Ba2PdAl7 (P-4m2) by r²SCAN => convex hull distance ΔE_hull 63 meV/atom, atomisation energy per atom 3.70 eV per atom, DOS at the Fermi level 0.45 per eV per atom, γ_band 10.6 mJ/(mol K²), density 4.10 g/cc
VFe4Pd (#216) by r²SCAN => convex hull distance ΔE_hull 90 meV/atom, atomisation energy per atom 4.62 eV per atom, DOS at the Fermi level 0.53 per eV per atom, γ_band 7.50 mJ/(mol K²), density 8.16 g/cc
NbFe2Ru (#216) by r²SCAN => convex hull distance ΔE_hull 69 meV/atom, atomisation energy per atom 5.60 eV per atom, DOS at the Fermi level 0.36 per eV per atom, γ_band 3.40 mJ/(mol K²), density 9.18 g/cc
YNiGa5 (#123) by r²SCAN => convex hull distance ΔE_hull 23 meV/atom, atomisation energy per atom 3.76 eV per atom, DOS at the Fermi level 0.37 per eV per atom, γ_band 6.02 mJ/(mol K²), density 6.85 g/cc
Nb6NiC4 (#63) by r²SCAN => convex hull distance ΔE_hull 16 meV/atom, atomisation energy per atom 7.30 eV per atom, DOS at the Fermi level 0.47 per eV per atom, γ_band 12.2 mJ/(mol K²), density 7.92 g/cc
Sc2OsGa (#123) by r²SCAN => convex hull distance ΔE_hull 0.0 meV/atom, atomisation energy per atom 5.40 eV per atom, DOS at the Fermi level 0.33 per eV per atom, γ_band 3.16 mJ/(mol K²), density 8.27 g/cc, ΔEf with SOC -0.635 eV per atom
Ti4NbNi5Sn5 (R3m) by r²SCAN => convex hull distance ΔE_hull 10 meV/atom, atomisation energy per atom 4.83 eV per atom, DOS at the Fermi level 0.30 per eV per atom, γ_band 10.8 mJ/(mol K²), density 7.51 g/cc, ΔEf with SOC -0.512 eV per atom
ZrPd7As2 (#139) by r²SCAN => convex hull distance ΔE_hull 12 meV/atom, atomisation energy per atom 4.58 eV per atom, DOS at the Fermi level 0.45 per eV per atom, γ_band 10.6 mJ/(mol K²), density 9.92 g/cc
Nb6CrRh (#139) by r²SCAN => convex hull distance ΔE_hull 109 meV/atom, atomisation energy per atom 6.00 eV per atom, DOS at the Fermi level 0.69 per eV per atom, γ_band 12.96 mJ/(mol K²), density 8.87 g/cc
MgPd6In8 (#148) by r²SCAN => convex hull distance ΔE_hull 0.0 meV/atom, atomisation energy per atom 3.62 eV per atom, DOS at the Fermi level 0.27 per eV per atom, γ_band 9.6 mJ/(mol K²), density 8.86 g/cc
Ti2Ta4Al3C3 (#15) by r²SCAN => convex hull distance ΔE_hull 0.0 meV/atom, atomisation energy per atom 6.93 eV per atom, DOS at the Fermi level 0.32 per eV per atom, γ_band 9.0 mJ/(mol K²), density 9.20 g/cc, ΔEf with SOC -0.698 eV per atom
La2Mg3 (#123) by r²SCAN => convex hull distance ΔE_hull 53 meV/atom, atomisation energy per atom 2.69 eV per atom, DOS at the Fermi level 0.71 per eV per atom, γ_band 8.35 mJ/(mol K²), density 3.89 g/cc